DFT-r2SCAN gives AgCdInS<sub>3</sub> (space group No. 8) a cell volume of 299.0 Å³ and a number of formula units Z of 2.